Computed values

rhombohedral Th2HgC (thorium mercury carbide) (space group R3m) by r2SCAN => ρ_calc 11.57 g/cc, decomposition energy (negative if stable) -2 meV/atom, cohesive energy of the solid 5.40 eV atom⁻¹, electronic DOS g(E_F) 0.40 per eV per atom
YOs2 (space group Fd-3m) by PBEsol => ρ_calc 14.78 g/cc, mean nearest-neighbour (NN) spacing 2.804 Å, a-axis lattice constant 7.500 Å, mean distance d_avg of the 16 nearest atoms from the Y site 3.144 Å
tetragonal CsK2CoO2 (cesium potassium cobalt oxide) (space group I4/mmm) by r2SCAN => ρ_calc 3.72 g/cc, decomposition energy (negative if stable) -22 meV/atom, cohesive energy of the solid 3.35 eV atom⁻¹
amorphous Si0.77B0.23O1.302N0.389 by r²SCAN+rVV10 (remark: a learned potential made the glass) => volumetric mass density 2.317 g/cc, Young modulus 84.150 GPa, mean cationic coordination number ⟨CN⟩ 3.744, bond length (mean) 1.610 Å, formation energy E_f -2.359 eV atom⁻¹
amorphous As11Ge5Se84 by r²SCAN+rVV10 (remark: a learned potential made the glass) => density d 4.28 g/cc
monoclinic PbAu3O6 (lead gold oxide) (space group C2/m) by r2SCAN => ρ_calc 10.07 g/cc, decomposition energy (negative if stable) 49 meV/atom, cohesive energy of the solid 3.41 eV atom⁻¹
amorphous Fe71B29 by r2SCAN (remark: a learned potential made the glass) => volumetric mass density 7.178 g/cc, mean coordination number 12.025, bond length (mean) 2.415 Å, formation energy E_f -0.023 eV atom⁻¹
tetragonal Au2RuO6 (gold ruthenium oxide) (space group P42/mnm) by r2SCAN => ρ_calc 9.51 g/cc, decomposition energy (negative if stable) 181 meV/atom, cohesive energy of the solid 3.65 eV atom⁻¹, electronic DOS g(E_F) 0.41 per eV per atom
Co2Fe2Ni3 (space group Cm) by r2SCAN => ρ_calc 8.769 g/cc, mean nearest-neighbour (NN) spacing 2.452 Å, a-axis lattice constant 7.805 Å, b-axis length 3.551 Å, c-axis length 5.627 Å, conventional unit-cell parameter β 99.92 °
monoclinic Zn7Fe22O40 (zinc iron oxide) (space group Cm) by r²SCAN+U => ρ_calc 5.13 g/cc, decomposition energy (negative if stable) 35 meV/atom
tetragonal SnAl4Sb2Te (space group I-4) by r²SCAN+rVV10 => ρ_calc 4.19 g/cc, decomposition energy (negative if stable) 46 meV/atom, cohesive energy of the solid 3.50 eV atom⁻¹
spinel zinc indate (space group Fd-3m) by r²SCAN+rVV10 => ρ_calc 6.77 g/cc, decomposition energy (negative if stable) 32 meV/atom, cohesive energy of the solid 4.43 eV atom⁻¹